Simulation summary

Calculations on Ca6Cu2Ga in Immm, orthorhombic with r2SCAN meta-GGA yield an energy above hull of 49 meV/atom, a cohesive energy of 2.72 eV/atom, a states at Fermi level of 0.66 per eV per atom, an unenhanced Sommerfeld coefficient of 14.13 mJ/(mol K²) and a density of 2.80 g/cm³.
Calculations on NbFeB3 in Cmcm, orthorhombic with r2SCAN, harmonic, at constant volume yield a harmonic heat capacity at 298 K by r2SCAN of 83.5 J/(mol K).